{"compound": "Th6C3N2H", "space_group": "C2/m", "method": "r²SCAN", "density of states at the Fermi level [per eV per atom]": 0.42}
{"compound": "In4IrS2", "space_group": "C2/m", "method": "r2SCAN+rVV10", "density of states at the Fermi level [per eV per atom]": 0.15}
{"compound": "YRhIrGe2", "space_group": "P4/nmm", "method": "r²SCAN", "density of states at the Fermi level [per eV per atom]": 0.52}
{"compound": "ZrGaGe", "space_group": "Cmcm", "method": "r²SCAN", "density of states at the Fermi level [per eV per atom]": 0.40}